Simulation summary

With DFT (LDA), we obtain for CaSc$_{2}$FeO$_{6}$ in R-3 (remark: another spin order may be lower) a total magnetic moment of 2.0 μB per formula unit. Calculations on B2 CoFe with WC yield a total magnetic moment of 4.52 μB/formula unit. Calculations on WCr$_{22}$C$_{6}$ in Fm-3m with DFT-r2SCAN yield a magnetic moment per formula unit of 0.00 μB. With DFT-r2SCAN, we obtain for Ag$_{2}$ZnHfTe$_{4}$ in P-42m a net magnetisation of 0.00 μB per formula unit. Calculations on KBaScMoO$_{6}$ in F-43m with HSEsol yield a net magnetic moment of 0.00 μB per formula unit. Calculations on NaCu3O2 in Ibam with r²SCAN+U yield a magnetic moment per formula unit of 0.00 μB. With DFT-r2SCAN, we obtain for Sr$_{3}$AlSb$_{3}$ in Cmce a magnetic moment of 0.00 μB/formula unit. With DFT-r2SCAN, we obtain for Ir2CuB in P6_3/mmc a magnetic moment of 0.00 μB/formula unit. Calculations on NbNi$_{7}$Te$_{3}$ in Cmcm with r²SCAN+rVV10 (remark: the magnetic order is undecided) yield a total spin moment per formula unit of 0.90 μB. With DFT-r2SCAN, we obtain for Al$_{2}$Sn$_{2}$S$_{5}$ in Pna2$_{1}$ a total magnetic moment per formula unit of 0.00 μB. Calculations on Tl2SrV3F12 in C2/m with r²SCAN+U yield a total magnetic moment of 2.99 μB per formula unit. Calculations on NaDySe$_{2}$ in R-3m with SCAN+rVV10 (remark: other calculations of this phase find no net moment) yield a magnetic moment per formula unit of 4.98 μB. Calculations on LiAlO$_{2}$ in I-42d with DFT-r2SCAN yield a magnetic moment of 0.00 μB per formula unit. Calculations on MnSiO$_{3}$ clinopyroxene with BLYP (remark: in its own antiferromagnetic order) yield a total magnetic moment of 0.00 μB per formula unit. Calculations on LiBa$_{3}$IrO$_{6}$ in C2/c with DFT-r2SCAN yield a total spin moment of 0.00 μB per formula unit. With PBE+U, we obtain for RbCrW$_{2}$O$_{8}$ in P-3m1 (remark: other calculations of this phase find no net moment) a net moment per formula unit of 3.0 μB. Calculations on L10 NiFe in P4/mmm with rVV10 yield a total spin moment of 3.18 μB per formula unit. Calculations on Mg2Co3AlS8 in R-3m with DFT-r2SCAN yield a magnetic moment of 0.00 μB per formula unit. Calculations on K$_{6}$LiAl$_{3}$Ge$_{2}$O$_{12}$ in P1 with DFT-r2SCAN yield a magnetic moment of 0.00 μB/formula unit. Calculations on NbZn in Pm-3m with DFT-r2SCAN yield a total magnetization per formula unit of 0.00 μB. With DFT-r2SCAN, we obtain for La3Al5MnO14 in P321 (remark: another spin order may be lower) a magnetic moment of 3.0 μB/formula unit. Calculations on HfTiCl$_{6}$ in P-31m with HSE06+D3(BJ) (remark: doubtful) yield a magnetic moment of 0.00 μB per formula unit. Calculations on PTeCl$_{9}$ in Ima2 with r²SCAN+D4 yield a total spin moment of 0.00 μB/formula unit. With r²SCAN+rVV10, we obtain for Sc$_{2}$CrMn$_{2}$Fe in C2/m (remark: doubtful: the run may have ended in a false, metastable or unconverged electronic or spin state; another spin order may be lower) a net magnetic moment of 10.02 μB per formula unit. With DFT-r2SCAN, we obtain for BaLaFe2O6 in R-3 a magnetic moment per formula unit of 4.0 μB. Calculations on Nb3Pd in Cmmm with DFT-PBEsol yield a net magnetisation of 0.00 μB per formula unit. With DFT-r2SCAN, we obtain for NaGaS in Cmcm a total spin moment per formula unit of 0.00 μB. Calculations on Hf$_{2}$NiRu in P4/mmm with DFT-r2SCAN yield a net moment per formula unit of 0.00 μB. With DFT (LDA), we obtain for VSnS$_{4}$ in P3m1 (remark: another spin order may be lower) a magnetic moment of 1.00 μB per formula unit. Calculations on Sc$_{2}$Ge$_{5}$ in R-3m with DFT-r2SCAN yield a net magnetic moment of 0.00 μB per formula unit. Calculations on Ac$_{2}$O$_{3}$ in P2$_{1}$/m with r²SCAN+rVV10 yield a total spin moment of 0.00 μB per formula unit. With DFT-r2SCAN, we obtain for Sr$_{2}$BiAlO$_{6}$ in R-3 a net moment of 0.00 μB/formula unit.